Simulation summary

- PrCuSb2 (P4/nmm, No. 129), (001) surface plane, terminated by 2 Sb over Pr: DFT (r2SCAN) work function 5.27 eV
- SrFeIrO6 (P312): r2SCAN+U electron mass (in the ab plane) 3.3 m_e, electron mass (along c) 35 m_e